First-principles data

Sm-La-Rh-Cu compound SmLaRh2Cu2 (space group Imm2); PBE+U (remark: another spin order may be lower); total magnetic moment: 6.13 μB per formula unit
AlZn2Cd2LiS6 (space group P1); r²SCAN+rVV10; magnetic moment: 0.00 μB per formula unit
MgK2SiO4 (space group Pca2_1); HSE06; total magnetic moment: 0.00 μB/formula unit
magnesium aluminum hydride MgAlH5 (space group P2_1/c); r²SCANh; total magnetic moment per formula unit: 0.00 μB
calcium titanium tin oxide CaTi4Sn3O12 (space group P2_1/m); r2SCAN; total spin moment: 0.00 μB/formula unit
potassium manganese vanadium oxide K2MnV4O13 (space group I4mm); r2SCAN (remark: another spin order may be lower); net moment: 3.0 μB/formula unit
La31InO32Se8S16 (space group Cmm2); r2SCAN; magnetic moment: 0.00 μB/formula unit
Ti4NbCN4 (space group R3m); PBEsol; total magnetic moment: 0.00 μB per formula unit
gadolinium hafnium boride GdHfB4 (space group P6/mmm); r2SCAN; total spin moment: 0.00 μB per formula unit
Nb-V-Ni-Ir compound NbVNiIr (space group Pmmm); r2SCAN; total magnetic moment per formula unit: 0.00 μB
AgNaSiS3 (space group C222_1); r²SCAN+rVV10; total magnetic moment: 0.00 μB/formula unit
thorium uranium sulfide ThU3S4 (space group Cmmm); r2SCAN; total magnetic moment: 2.70 μB per formula unit
cerium yttrium sulfide CeY4S7 (space group Cm); r2SCAN (remark: the magnetic order is undecided); magnetic moment per formula unit: 0.00 μB
In2CuPS2 (space group I-4m2); r2SCAN; magnetic moment: 0.00 μB/formula unit
TlBa7V16O40(SeO3)8 (space group Pm); r2SCAN; magnetic moment: 0.00 μB per formula unit
gadolinium oxide (space group Ia-3); r2SCAN (remark: the magnetic order is undecided); total spin moment per formula unit: 0.00 μB
potassium thorium fluoride K5Th2F13 (space group C2/m); r2SCAN; net moment per formula unit: 0.00 μB
Rb2Cu2TeS (space group Pmmn); r2SCAN; magnetic moment per formula unit: 0.00 μB
OsGe32Si31 (space group P-43m); r2SCAN; net magnetic moment: 0.00 μB/formula unit
SrFeIrO6 (space group P312); r²SCAN+U; total magnetic moment: 0.00 μB/formula unit
VNa2CS (space group P-6m2); PBEsol (remark: another spin order may be lower); magnetic moment per formula unit: 1.24 μB
V2OF5 (space group P1); r²SCAN+U; net moment m per formula unit: 3.00 μB
hexagonal Co7Th2; r2SCAN; net magnetic moment: 8.15 μB per formula unit
H3OPbI3 (space group R3); PBE; total magnetic moment: 0.00 μB per formula unit
Co-Ga compound CoGa3 (space group P4_2/mnm); BLYP; net magnetic moment: 0.00 μB per formula unit
thorium titanium nitride ThTi6N2 (space group P-42_1m); r2SCAN; total spin moment: 0.00 μB/formula unit
tantalum osmium boride Ta2OsB2 (space group P4/mnc); PBE; magnetic moment: 0.00 μB/formula unit
Pb2CaTeO6 (space group C2/c); r2SCAN; magnetic moment: 0.00 μB/formula unit
niobium titanium phosphate (space group R3c); HSE06; net moment m per formula unit: 0.00 μB
potassium thallium neptunium oxide K4TlNp3O12 (space group Im-3m); r2SCAN; total magnetic moment per formula unit: 0.00 μB
cesium potassium aluminum fluoride Cs2KAl3F12 (space group R-3m); r2SCAN; magnetic moment: 0.00 μB/formula unit
W-Fe-Co compound W2Fe3Co (space group P6_3/mmc); PBEsol; total magnetic moment: 3.10 μB/formula unit